When rubidium silver copper chloride (Rb2AgCuCl6) (space group I4/mmm, tetragonal) is calculated with r²SCAN+U+rVV10, the unit cell volume (Z = 2) is 492.0 Å³.
When Y5Ni2Si (space group I4/mcm) is calculated with r2SCAN meta-GGA, the unit cell volume is 738.6 Å³ and the number of atoms in the cell is 32.
We ran r²SCAN+U on lithium iron oxide (Li2FeO3) (space group Fddd, orthorhombic) and found that its cell volume V is 821.8 Å³ and its number of formula units Z is 16.
We ran HSE06 hybrid DFT on TiNb15 (space group Pm-3m) and found that its unit cell volume (Z = 1) is 284.2 Å³.
When intermetallic Zr2TaMn3 (space group P4/mmm, tetragonal) is calculated with DFT (PBEsol), the volume of the conventional unit cell (6 atoms) is 89.62 Å³ and the volume per atom is 14.94 Å³.
We ran r2SCAN meta-GGA on rubidium hexaiodopalladate (space group I4/m, tetragonal) and found that its cell volume is 722.2 Å³, its number of formula units Z is 2 and its volume per atom is 40.12 Å³.
When Ti2RhCu2Ge2Si2 (space group P212121, orthorhombic) is calculated with r2SCAN meta-GGA, the conventional cell volume (36 atoms) is 514.8 Å³.
We ran PET-MAD-S 1.6 (machine-learned potential) on B2S2Te (space group I41md) and found that its unit cell volume (Z = 4) is 340.3 Å³.
We ran MS-B86bl on intermetallic LiTiRhPb (space group F-43m, cubic) and found that its cell volume is 257.8 Å³ and its number of atoms in the cell is 16.
We ran r2SCAN meta-GGA on CaGa2O4 (space group Pna21) and found that its volume of the unit cell is 729.1 Å³ and its number of atoms in the cell is 56.
When W6SeS3 (space group Amm2, orthorhombic) is calculated with r²SCAN+rVV10, the volume of the conventional unit cell is 339.1 Å³ and the number of formula units Z is 2.
We ran r2SCAN meta-GGA on ReB2-type osmium diboride and found that its volume of the conventional unit cell is 54.21 Å³ and its number of atoms in the cell is 6.
We ran HSE06 hybrid DFT on intermetallic Ta6TiVCo4 (space group Amm2, orthorhombic) and found that its volume of the conventional unit cell (Z = 2) is 354.4 Å³ and its volume per atom is 14.77 Å³.
We ran DFT (PBEsol) on B2 ZrRu and found that its volume of the unit cell (2 atoms) is 33.74 Å³.
We ran r2SCAN meta-GGA on intermetallic ScTaAu8 (space group P4/m, tetragonal) and found that its volume of the conventional unit cell (10 atoms) is 174.6 Å³.
When mercury magnesium sulfide (HgMgS2) (space group R3m, rhombohedral) is calculated with DFT-LDA, the cell volume (hexagonal axes, 12 atoms) is 278.5 Å³.